DFT results

Task: estimate the rigid-ion Morse (force field) result for cassiterite (SnO<sub>2</sub>).
Answer: cell volume V (6 atoms) 71.80 Å³

Task: estimate the PBEsol result for Ti<sub>2</sub>As (Pnma, no. 62).
Answer: cell volume V 186.3 Å³, number of formula units Z 4 and volume per atom 15.52 Å³

Q: What does HSE06 give for Mo<sub>2</sub>TaVC<sub>2</sub> (Cm, no. 8)?
A: The cell volume V (Z = 2) is 147.5 Å³.

Task: estimate the PBEsol result for MnFePtNi (Pmmm, no. 47).
Answer: cell volume V (Z = 1) 49.31 Å³

Q: What does r2SCAN give for Pb2NbSnO6 (P4mm)?
A: The cell volume V is 145.0 Å³ and the number of formula units Z is 1.

Task: estimate the PBEsol result for SnPb<sub>2</sub>GeSe<sub>4</sub> (P4/mmm, no. 123).
Answer: cell volume V 211.4 Å³, number of formula units Z 1 and volume per atom 26.42 Å³

Task: estimate the r2SCAN result for Pd<sub>6</sub>Cu<sub>2</sub>Zn (C2/m, no. 12).
Answer: cell volume V 252.4 Å³, number of formula units Z 2 and volume per atom 14.02 Å³

Task: estimate the HSEsol result for MgRh<sub>2</sub>Si (Fm-3m, no. 225).
Answer: cell volume V (16 atoms) 204.9 Å³

Task: estimate the r2SCAN+D4 result for RbAuI<sub>3</sub> (C2/m, no. 12).
Answer: cell volume V 816.4 Å³ and number of atoms in the cell 20

Q: What does r2SCAN give for ScC<sub>2</sub>O<sub>4</sub>Br<sub>3</sub> (C2/m, no. 12)?
A: The cell volume V is 930.0 Å³ and the number of formula units Z is 4.

Task: estimate the PET-OMat-S (machine-learned potential) result for BaZrN<sub>2</sub> (P4/nmm, no. 129).
Answer: cell volume V (Z = 2) 148.8 Å³

Q: What does PBEsol give for Cu3AsS4 (Pc) (remark: doubtful: it relaxed to a cell whose proportions differ from the given one's by over 8%)?
A: The cell volume V is 279.5 Å³, the number of atoms in the cell is 16 and the volume per atom is 17.47 Å³.

Task: estimate the N12 result for Mg<sub>2</sub>PAs<sub>3</sub> (Cmc2<sub>1</sub>, no. 36).
Answer: cell volume V 569.0 Å³ and number of atoms in the cell 24

Task: estimate the rev-vdW-DF2 result for Cu<sub>6</sub>GeTe<sub>2</sub> (R-3m, no. 166).
Answer: cell volume V (hexagonal axes, Z = 3) 460.1 Å³ and volume per atom 17.04 Å³

Task: estimate the PET-OMAD-S (machine-learned potential) result for Sn<sub>2</sub>HgBi<sub>2</sub> (P-1, no. 2) (remark: doubtful: it relaxed to a cell whose proportions differ from the given one's by over 8%).
Answer: cell volume V 140.4 Å³ and number of atoms in the cell 5

Q: What does HSE06 give for Li2InAlSe4 (I-4)?
A: The cell volume V (16 atoms) is 395.6 Å³.

Q: What does r2SCAN+rVV10 give for NaCaRhCl<sub>6</sub> (P-31c, no. 163)?
A: The cell volume V is 433.4 Å³ and the number of atoms in the cell is 18.

Q: What does r2SCAN give for Cu<sub>3</sub>Si (I4/mmm, no. 139)?
A: The cell volume V is 92.75 Å³ and the number of atoms in the cell is 8.

Task: estimate the PBEsol result for CaPdIn<sub>6</sub> (P4/mmm, no. 123).
Answer: cell volume V 198.7 Å³, number of formula units Z 1 and volume per atom 24.83 Å³

Q: What does r2SCAN give for Pb<sub>2</sub>CuO<sub>4</sub> (I4/mmm, no. 139)?
A: The cell volume V (Z = 2) is 182.4 Å³ and the volume per atom is 13.03 Å³.

Task: estimate the vdW-DF-cx result for ZnWO<sub>4</sub> (C2/c, no. 15).
Answer: cell volume V 284.3 Å³, number of atoms in the cell 24 and volume per atom 11.85 Å³

Q: What does HSE06 give for Mg<sub>2</sub>Zn<sub>3</sub>Se<sub>5</sub> (I-4m2, no. 119)?
A: The cell volume V (20 atoms) is 488.5 Å³.

Task: estimate the r2SCAN result for Ba<sub>2</sub>PtNiSb<sub>2</sub> (P-6m2, no. 187).
Answer: cell volume V (6 atoms) 175.2 Å³

Q: What does HSE06+D3 give for C<sub>18</sub>H<sub>10</sub>F<sub>2</sub>N<sub>2</sub> (P2<sub>1</sub>/c, no. 14)?
A: The cell volume V is 626.8 Å³ and the number of atoms in the cell is 64.

Q: What does r2SCAN give for 3R-AgAlO<sub>2</sub>?
A: The cell volume V (hexagonal axes) is 132.0 Å³ and the number of atoms in the cell is 12.

Q: What does r2SCAN give for Tm<sub>3</sub>Ni<sub>2</sub>In<sub>4</sub> (P-3m1, no. 164)?
A: The cell volume V (Z = 1) is 192.0 Å³.

Q: What does PBE give for GdAlO3 perovskite (Pnma)?
A: The cell volume V (Z = 4) is 213.0 Å³ and the volume per atom is 10.65 Å³.

Task: estimate the r2SCAN result for V2FeGe (Ama2).
Answer: cell volume V 203.5 Å³, number of atoms in the cell 16 and volume per atom 12.72 Å³

Q: What does r2SCAN+rVV10 give for Rb<sub>3</sub>CrMn<sub>2</sub>As<sub>3</sub> (Cmme, no. 67)?
A: The cell volume V (36 atoms) is 940.3 Å³ and the volume per atom is 26.12 Å³.

Task: estimate the PBE result for HfZrAl<sub>6</sub> (Cmcm, no. 63).
Answer: cell volume V 554.2 Å³ and number of formula units Z 4

Task: estimate the r2SCAN+rVV10 result for Ta<sub>2</sub>Se (P4/nmm, no. 129).
Answer: cell volume V (6 atoms) 113.2 Å³

Task: estimate the BLYP result for TlGaCl2F4 (C2/m).
Answer: cell volume V 300.5 Å³, number of atoms in the cell 16 and volume per atom 18.78 Å³